formula; symmetry; functional; result
Na₂H₂P₂O₆·6H₂O; C2/c; r2SCAN+rVV10; "rms displacement at 298 K (P, a) 0.097 Å; rms displacement at 298 K (P, b) 0.108 Å; rms displacement at 298 K (P, c) 0.100 Å; rms displacement at 298 K (O, a) 0.135 Å; rms displacement at 298 K (O, b) 0.138 Å; rms displacement at 298 K (O, c) 0.140 Å"
V2Te9; C2/c; r2SCAN+rVV10; "rms displacement at 298 K (V, a) 0.112 Å; rms displacement at 298 K (V, b) 0.121 Å; rms displacement at 298 K (V, c) 0.117 Å; rms displacement at 298 K (Te, a) 0.141 Å; rms displacement at 298 K (Te, b) 0.148 Å; rms displacement at 298 K (Te, c) 0.139 Å"
CuCo2O4; Imma; r2SCAN+U; "rms displacement at 298 K (O, a) 0.066 Å; rms displacement at 298 K (O, b) 0.068 Å; rms displacement at 298 K (O, c) 0.067 Å"
BaGeSiS4; P21/m; r2SCAN+rVV10; "rms displacement at 298 K (Ba, a) 0.113 Å; rms displacement at 298 K (Ba, b) 0.129 Å; rms displacement at 298 K (Ba, c) 0.116 Å; rms displacement at 298 K (Ge, a) 0.105 Å; rms displacement at 298 K (Ge, b) 0.129 Å; rms displacement at 298 K (Ge, c) 0.128 Å"